Computed values

| Crystal | Space group | Method | Result |
|---|---|---|---|
| strontium yttrium manganese oxide (Sr2YMnO5) | #111 | r2SCAN+U | unit cell volume (Z = 1) 138.9 Å³ |
| indium gallium scandium arsenide (In4GaScAs6) | #25 | DFT-PBEsol | volume of the conventional unit cell (Z = 1) 326.6 Å³ |
| SiCCl3F3 | #14 | hybrid DFT (HSE06) | volume of the unit cell 990.4 Å³; number of atoms in the cell 32; volume per atom 30.95 Å³ |
| zirconium tin oxide (ZrSnO4) | #65 | PBE0 | unit cell volume (12 atoms) 149.0 Å³ |
| Lu6ZnIn2 intermetallic | #189 | PET-OMat-S (machine-learned potential) | volume of the conventional unit cell (9 atoms) 236.1 Å³; volume per atom 26.24 Å³ |
| ZnCdO2 | P-4m2 | vdW-DF | unit cell volume 60.58 Å³; number of formula units Z 1; volume per atom 15.15 Å³ |
| Y2ScSi6 | P6/mmm | optB88-vdW | conventional cell volume 166.9 Å³; number of formula units Z 1; volume per atom 18.55 Å³ |
| Pt2Pb3 intermetallic | #164 | r2SCAN+SOC | volume of the unit cell 121.6 Å³; number of formula units Z 1; volume per atom 24.32 Å³ |
| SnHgLi2S2Te2 | #40 | PET-OMAD-S+D3(BJ) (machine-learned potential) | conventional cell volume (Z = 4) 807.3 Å³ |
| GaAl2N2Sb | P21 | DFT (LDA) | cell volume V 173.9 Å³; number of atoms in the cell 12 |
| InSc3Ag2 intermetallic | #123 | OFR2 | unit cell volume (Z = 1) 121.9 Å³; volume per atom 20.31 Å³ |
| PdPtAgAl | I4/mmm | r2SCAN+SOC | unit cell volume 241.8 Å³; number of formula units Z 4; volume per atom 15.11 Å³ |
| BaSr2Mg intermetallic | #225 | rev-vdW-DF2 | unit-cell volume 716.1 Å³; number of atoms in the cell 16 |
| tantalum iron nickel carbide (Ta3Fe2NiC) | #227 | DFT-PBE | unit-cell volume 1455 Å³; number of atoms in the cell 112 |
| Ti2BiO | P21/m | r2SCAN+rVV10 | cell volume (8 atoms) 134.4 Å³ |
| CaO2 | I4/mmm | MACE-MPA-0 (machine-learned potential) | cell volume 76.90 Å³; number of formula units Z 2; volume per atom 12.82 Å³ |